| Formula | Symmetry | Case | Functional | Remark | Result |
|---|---|---|---|---|---|
| amorphous Hf83Si17 oxide | - | - | r2SCAN+rVV10 | a learned potential made the glass | mean Born charge (Hf) 4.93 e; mean Born charge (O) -2.35 e; mean Born charge (Si) 3.59 e |
| Sc6Ga2CO | P4/mmm | - | DFT (r2SCAN) | - | states at the Fermi level 0.52 per eV per atom |
| orthorhombic In₄PAsSb₂ | Pmm2, No. 25 | +0.5% biaxial strain in the (001) plane | hybrid DFT (HSE06) | - | calculated band gap 0.4 eV |
| Sc3Zr4Tc16Zn | P3m1 | spin-orbit: if heavy | r2SCAN with the coupling to phonons | - | Sommerfeld coefficient γ in r2SCAN, with any correction for spin-orbit coupling 135.45 mJ/(mol K²) |
| MnVTe4 | P2/m | - | r2SCAN+rVV10 | - | mean Bader basin volume (Mn) 12.1 Å³; mean Bader basin volume (V) 11.5 Å³; mean Bader basin volume (Te) 34.2 Å³ |
| orthorhombic Li₅ScPd₆ | Cmmm, No. 65 | - | DFT (r2SCAN) | - | mean Bader basin volume (Li) 3.0 Å³; mean Bader basin volume (Sc) 10.0 Å³; mean Bader basin volume (Pd) 23.5 Å³ |
| tetragonal iron palladium | I4₁/amd, No. 141 | +1% biaxial strain in the (001) plane | PET-OMat-S (machine-learned potential) | - | lowest optical phonon at the zone centre (negative if imaginary) 153.8 cm⁻¹ |
| orthorhombic Pb₂SeTe | Pmm2, No. 25 | +2.4% uniaxial strain along [010] | DFT (r2SCAN) | - | lowest optical phonon at the zone centre (negative if imaginary) -59.71 cm⁻¹ |
| cubic ZrCo₄In | F4̄3m, No. 216 | - | DFT (r2SCAN) | - | states at the Fermi level per eV per atom of its element (Zr 4d) 0.76; states at the Fermi level per eV per atom of its element (Co 3d) 1.53; states at the Fermi level per eV per atom of its element (In 5s) 0.034; states at the Fermi level per eV per atom of its element (In 5p) 0.70 |
| orthorhombic BaCuAsS₃ | Pbam, No. 55 | - | r2SCAN + spin-orbit coupling | - | valence spin splitting 0.00 meV; valence spin splitting coefficient α 0.00 eV Å; conduction spin splitting 0.00 meV; conduction spin splitting coefficient α 0.00 eV Å |
| TiCu₂Al/Ga₂AsSb(110) stack | - | - | DFT (r2SCAN) | - | interface energy 0.47 J/m² |
| tetragonal NaAgCuF₆ | P4₂nm, No. 102 | - | hybrid DFT (HSE06) | - | calculated least direct gap 2.28 eV |
| rhombohedral NaLi₅LaSb₃ | R3m, No. 160 | - | r2SCAN+rVV10 | - | net moment 0.0 μB per atom |
| Ag2ZnSiO4 | I-4 | electrons | r2SCAN + spin-orbit coupling | The undoped crystal's own electrons and holes change the coefficient by 10 μV/K or more up to 10¹⁸ per cm³ at 900 K, and the second set's often at heavier doping and lower temperature too. Those values hang on the gap, and on giving electrons and holes the same relaxation time. r2SCAN usually makes a gap too narrow. HSE06 gives these bands a gap of 2.06 eV | highest power factor over relaxation time (300 K) 2.4 ×10¹⁰ W/(m K² s); highest power factor over relaxation time (600 K) 6.5 ×10¹⁰ W/(m K² s); highest power factor over relaxation time (900 K) 12 ×10¹⁰ W/(m K² s) |
| La2Rh2Sb | Immm | - | DFT (r2SCAN) | - | mean Bader basin volume (La) 21.7 Å³; mean Bader basin volume (Rh) 22.7 Å³; mean Bader basin volume (Sb) 27.6 Å³ |
| rhombohedral InAl₄AsSb₄ | R3m, No. 160 | -1.5% uniaxial strain along [11-20] | hybrid DFT (HSE06) | - | calculated smallest direct gap 0.467 eV |